Crystal	Space group	System	Method	Remark	Result
MgSnB2O6	R-3	B vacancy (V_B), growth conditions most conducive to defect formation	r2SCAN with HSE06 band edges	-	formation energy with Fermi level at valence band top (charge +2) 1.36 eV; formation energy with Fermi level at valence band top (charge +1) 2.47 eV; formation energy with Fermi level at valence band top (charge 0) 5.19 eV; formation energy with Fermi level at valence band top (charge -1) 8.06 eV; formation energy with Fermi level at valence band top (charge -2) 11.75 eV; formation energy with Fermi level at valence band top (charge -3) 16.20 eV
BaGe4O9	P321	As at the Ge position (As_Ge), 6g position, fractional coordinates 0.15, 0.66, 0.59, growth environment where the defect forms most readily	r2SCAN with HSE06 band edges	The perfect crystal gains by a distortion that a defect or a carrier set off in another calculation, so it is probably unstable at 0 K, and these numbers are for the undistorted form	formation energy with Fermi level at valence band top (charge +1) -2.73 eV; formation energy with Fermi level at valence band top (charge -1) 4.67 eV
Al2CS	I-42d	N at the C position (N_C), growth conditions most conducive to defect formation	r2SCAN with HSE06 band edges	-	formation energy with Fermi level at valence band top (charge +1) -1.44 eV; formation energy with Fermi level at valence band top (charge 0) 1.04 eV
C-type Dy2O3	-	Cr interstitial defect (Cr_i), growth conditions most conducive to defect formation	r2SCAN with HSE06 band edges	further charges may be stable	formation energy with Fermi level at valence band top (charge +6) -6.61 eV; formation energy with Fermi level at valence band top (charge +5) -7.43 eV; formation energy with Fermi level at valence band top (charge +4) -7.44 eV; formation energy with Fermi level at valence band top (charge +3) -6.72 eV; formation energy with Fermi level at valence band top (charge +2) -3.57 eV; formation energy with Fermi level at valence band top (charge +1) 0.38 eV